Calculated properties

According to HSE12s, SnSrC (P4/nmm, #129) has a cell volume V of 139.1 Å³, a number of formula units Z of 2 and a volume per atom of 23.19 Å³.
At the DFT-r2SCAN level, CdLiPSe$_4$ (I$\bar{4}$, #82) shows a unit-cell volume (14 atoms) of 380.9 Å³.
According to SevenNet-l3i5 (machine-learned potential), BiIn$_5$Pd$_2$Ni$_2$ (P3m1, #156) has a unit-cell volume of 204.4 Å³ and a number of formula units Z of 1.
According to PET-OMAD-S+D3(BJ) (machine-learned potential), YOI (yttrium oxide iodide) (R$\bar{3}$m, #166) has a volume of the unit cell (hexagonal axes, Z = 6) of 391.4 Å³ and a volume per atom of 21.75 Å³.
At the r2SCAN+rVV10 level, Tl4MnSc3Se8 (R-3m) shows a cell volume (hexagonal axes, Z = 3) of 1205 Å³ and a volume per atom of 25.10 Å³.
At the DFT-r2SCAN level, B1 lanthanum monoantimonide shows a volume of the conventional unit cell of 282.3 Å³, a number of atoms in the cell of 8 and a volume per atom of 35.29 Å³.
At the rev-vdW-DF2 level, Li$_2$KCsTe$_2$ (P4mm, #99) shows a unit cell volume of 199.7 Å³ and a number of formula units Z of 1.
At the PET-OMat-S (machine-learned potential) level, Mn$_5$Ta$_4$Ti (P4/mmm, #123) shows a unit cell volume (10 atoms) of 141.4 Å³.